First-principles data

At the PET-OMat-S (machine-learned potential) level, cubic Zn4SeS3 (P-43m, #215) shows a volume of the unit cell of 168.2 Å³, a number of atoms in the cell of 8 and a volume per atom of 21.02 Å³. According to SCAN, monoclinic ThBeN2 (P21/m, #11) has a volume of the unit cell (Z = 2) of 100.7 Å³. At the r²SCAN+U+rVV10 level, trigonal MnKSbI6 (P312, #149) shows a volume of the unit cell (9 atoms) of 373.6 Å³ and a volume per atom of 41.51 Å³. According to PBEsol, CsRbTe (F-43m) has a volume of the unit cell of 642.1 Å³ and a number of atoms in the cell of 12. According to r²SCAN, vacancy-ordered double perovskite rubidium hexachlorotitanate(IV) (Fm-3m, #225) has a volume of the unit cell (36 atoms) of 1002 Å³ and a volume per atom of 27.84 Å³. At the PBEsol level, tetragonal scheelite lutetium orthoniobate shows a volume of the unit cell (Z = 4) of 281.7 Å³. At the MACE-MPA-0 (machine-learned potential) level, HgZnSn2Sb4 (Ama2) shows a volume of the unit cell of 1092 Å³ and a number of atoms in the cell of 32. According to r²SCAN+U, Ni4Pt2O9 (P-3c1) has a volume of the unit cell (Z = 2) of 302.7 Å³. According to PET-OMAD-S (machine-learned potential), monoclinic NbWAs2P2 (Cm, #8) has a volume of the unit cell (Z = 2) of 193.5 Å³. According to HSE06+D3, C5H8NO3PSe (P21/c) has a volume of the unit cell of 812.1 Å³ and a number of atoms in the cell of 76. At the PET-OMAD-S (machine-learned potential) level, monoclinic InBiS3 (P21/m, #11) shows a volume of the unit cell (Z = 2) of 245.7 Å³. According to PBEsol, Hf4GaC2Te (P-6m2) has a volume of the unit cell of 132.4 Å³, a number of atoms in the cell of 8 and a volume per atom of 16.55 Å³. At the optB88-vdW level, cubic MgBa3O (Pm-3m, #221) shows a volume of the unit cell of 171.2 Å³ and a number of atoms in the cell of 5. According to r²SCAN, gamma-titanium monoaluminide (P4/mmm, #123) has a volume of the unit cell (2 atoms) of 32.11 Å³. At the PBEsol level, cubic Tl3Lu (Pm-3m, #221) shows a volume of the unit cell (4 atoms) of 100.3 Å³. According to r²SCAN, SrHfZn4 (P6/mmm) has a volume of the unit cell of 122.6 Å³ and a number of atoms in the cell of 6. At the PBEsol level, orthorhombic Pd2CoMn (Pmmm, #47) shows a volume of the unit cell (Z = 1) of 52.90 Å³ and a volume per atom of 13.23 Å³. At the HSE06 level, orthorhombic Al3GaAs4 (Pmm2, #25) shows a volume of the unit cell of 183.6 Å³ and a number of atoms in the cell of 8. According to PBEsol, cubic SnMg4SiO8 (F-43m, #216) has a volume of the unit cell of 584.0 Å³, a number of atoms in the cell of 56 and a volume per atom of 10.43 Å³. According to r²SCAN, gamma-lithium beryllium silicate has a volume of the unit cell (32 atoms) of 287.7 Å³ and a volume per atom of 8.990 Å³. At the r²SCAN level, orthorhombic Co4Zr3Ge4 (Immm, #71) shows a volume of the unit cell (Z = 2) of 325.0 Å³. At the HISS level, rhombohedral IrMo3Zr2 (R-3m, #166) shows a volume of the unit cell (hexagonal axes) of 314.4 Å³ and a number of formula units Z of 3. At the PBEsol level, Zn5Ir6Al (Immm) shows a volume of the unit cell of 320.9 Å³, a number of atoms in the cell of 24 and a volume per atom of 13.37 Å³. At the r²SCAN level, tetragonal Al4Ru5IrMo2 (I4/mmm, #139) shows a volume of the unit cell (24 atoms) of 329.5 Å³.